| formula | space group | system | functional | result |
|---|---|---|---|---|
| monoclinic SbSe₂ | C2/m, No. 12 | - | HSE06 hybrid DFT | calculated band gap 1.19 eV |
| monoclinic Sr₄BiSbBr₂ | P2₁/m, No. 11 | - | HSE06 hybrid DFT | density 4.614 g/cm³; mean distance to the nearest neighbour 3.294 Å; lattice constant a 9.327 Å; lattice constant b 4.834 Å; lattice constant c 13.44 Å; β of the conventional cell 92.94 ° |
| trigonal ScGeSe₃ | P3̄1m, No. 162 | neutral Vac_Se center | r²SCAN+rVV10 | change of the net moment by a vacancy 0.00 μB |
| CsCl-type IrAl | - | biaxially strained by +1.5% in the (111) plane, cell otherwise fixed | GW (G0W0 from PBE) | density of states within about 0.2 eV of the Fermi level 0.254 states/eV per atom |